Computed values

1. Hg$_{2}$CrO$_{5}$ (space group P2$_{1}$/c): r2SCAN+U unit cell volume (32 atoms) 492.8 Å³
2. coloradoite (HgTe): PET-MAD-S 1.6 (machine-learned potential) unit cell volume 284.7 Å³, number of formula units Z 4
3. GaInBN$_{3}$ (space group P3m1): PET-OMAD-S (machine-learned potential) unit cell volume 130.1 Å³, number of atoms in the cell 12
4. TaVGe$_{2}$Si$_{2}$ (space group C2/m): r2SCAN meta-GGA unit cell volume (Z = 2) 173.9 Å³
5. Ba$_{4}$GdMn$_{3}$O$_{12}$ (space group R$\bar{3}$m): r2SCAN+U unit cell volume (hexagonal axes) 841.2 Å³, number of formula units Z 3, volume per atom 14.02 Å³
6. Y4AuTe3 (space group Cmmm, orthorhombic): r2SCAN+rVV10 unit cell volume (Z = 2) 456.6 Å³
7. YCd$_{2}$Ge$_{2}$ (space group P$\bar{3}$m1): GGA-PBE unit cell volume 118.5 Å³, number of atoms in the cell 5, volume per atom 23.71 Å³
8. RbBrF$_{2}$ (space group R$\bar{3}$m): r2SCANh unit cell volume (hexagonal axes, Z = 3) 322.5 Å³, volume per atom 26.87 Å³